DFT results

With r2SCAN+rVV10, we obtain for Pb₂ScInBr₈ in P2/m a unit cell volume (12 atoms) of 412.4 Å³. With PET-MAD-S 1.6+D3(BJ) (machine-learned potential), we obtain for ordered MoSe₁.₅Te₀.₅ in P3m1 a unit cell volume of 130.9 Å³, a number of atoms in the cell of 6 and a volume per atom of 21.81 Å³. With r2SCAN, we obtain for Ru2TiAl in I4/mmm a unit cell volume of 221.3 Å³, a number of atoms in the cell of 16 and a volume per atom of 13.83 Å³. Calculations on ordered Ge₀.₅Si₂.₅N₄ in I4̄ with GFN1-xTB (tight binding) yield a unit cell volume (28 atoms) of 298.2 Å³ and a volume per atom of 10.65 Å³. Calculations on Pd3Nb2Te8 in Pbam with PET-OMat-S (machine-learned potential) yield a unit cell volume (Z = 2) of 744.2 Å³ and a volume per atom of 28.62 Å³. Calculations on PbLaCuS₃ in Cmcm with r2SCAN+rVV10 yield a unit cell volume (Z = 4) of 558.0 Å³ and a volume per atom of 23.25 Å³. With EAM (force field), we obtain for NiPd₇Cu₂ in Amm2 a unit cell volume (20 atoms) of 279.0 Å³ and a volume per atom of 13.95 Å³. Calculations on NiV₂O₅ in P1̄ with r2SCAN+U yield a unit cell volume of 355.5 Å³, a number of formula units Z of 4 and a volume per atom of 11.11 Å³. Calculations on Cs₂LaCeS₄ in P2/m with r2SCAN+rVV10 yield a unit cell volume of 255.1 Å³ and a number of atoms in the cell of 8. Calculations on La₂Zr₂O₇ in Fd3̄m with HSEsol yield a unit cell volume (88 atoms) of 1228 Å³. With HSE06, we obtain for Ba₂AgCu₂ in R3̄m a unit cell volume (hexagonal axes, Z = 3) of 525.4 Å³. Calculations on hieratite (K₂SiF₆) with r2SCAN yield a unit cell volume of 518.8 Å³ and a number of formula units Z of 4. Calculations on Y₅LaN₆ in C2/m with PET-MAD-S 1.6 (machine-learned potential) yield a unit cell volume of 367.9 Å³ and a number of atoms in the cell of 24. Calculations on WAlN₂ in P3m1 with PBE yield a unit cell volume (4 atoms) of 45.12 Å³ and a volume per atom of 11.28 Å³. With PET-OMat-S (machine-learned potential), we obtain for Ta₅V₄Co in P4/mmm a unit cell volume (10 atoms) of 155.5 Å³. With PBEsol, we obtain for La2Sn2O7 in Fd-3m a unit cell volume (88 atoms) of 1224 Å³.